Calculated properties

When SrPbAlTaO6 (F-43m) is calculated with PBEsol, the cell volume V is 475.5 Å³, the number of atoms in the cell is 40 and the volume per atom is 11.89 Å³. When Hf5Al2C3 (R-3m) is calculated with PBE, the volume of the conventional unit cell (hexagonal axes) is 478.3 Å³ and the number of formula units Z is 3. We ran SevenNet-0 (machine-learned potential) on ZrO2 (Pca21) and found that its volume of the conventional unit cell (Z = 4) is 141.4 Å³ and its volume per atom is 11.78 Å³. When Hf4SiGe3S4 (I-42m) is calculated with PET-OMAD-S (machine-learned potential), the unit-cell volume (24 atoms) is 401.5 Å³ and the volume per atom is 16.73 Å³. When TiCoGe2Si2 (R3m) is calculated with SCAN+rVV10, the conventional cell volume (hexagonal axes) is 271.4 Å³, the number of atoms in the cell is 18 and the volume per atom is 15.08 Å³. When Cs3RbPt2Bi4 (Amm2) is calculated with PET-OMat-S (machine-learned potential), the volume of the conventional unit cell is 851.2 Å³, the number of formula units Z is 2 and the volume per atom is 42.56 Å³. When SrCu<sub>2</sub>GeSb<sub>2</sub> (#164) is calculated with r2SCAN+SOC, the cell volume V is 136.1 Å³ and the number of atoms in the cell is 6. When Zr<sub>2</sub>ZnC (#194) is calculated with r2SCAN, the cell volume is 136.7 Å³ and the number of formula units Z is 2. When Sn<sub>7</sub>Ge<sub>4</sub>Si (#156) is calculated with HSEsol+SOC, the unit cell volume is 344.9 Å³, the number of atoms in the cell is 12 and the volume per atom is 28.74 Å³. We ran revTPSS on BaRuZnGe<sub>2</sub> (#119) and found that its unit cell volume (Z = 2) is 210.8 Å³. When Cs2AgBiBr6 (Fm-3m) is calculated with MACE-MPA-0 (machine-learned potential), the volume of the conventional unit cell (Z = 4) is 1532 Å³. When NaLaSe2 (P-3m1) is calculated with WC, the cell volume V is 115.0 Å³, the number of atoms in the cell is 4 and the volume per atom is 28.76 Å³. When CdBiAsO<sub>5</sub> (#2) is calculated with PBEsol, the unit cell volume is 231.6 Å³ and the number of formula units Z is 2. We ran PBE on BaAu<sub>2</sub>O<sub>4</sub> (#88) and found that its volume of the unit cell is 447.1 Å³, its number of atoms in the cell is 28 and its volume per atom is 15.97 Å³. We ran r2SCAN on TiPtGe (P-6m2) and found that its unit cell volume is 46.03 Å³ and its number of atoms in the cell is 3. We ran AM05 on In2Ga3Sb5 (I-4m2) and found that its conventional cell volume is 624.0 Å³ and its number of formula units Z is 2.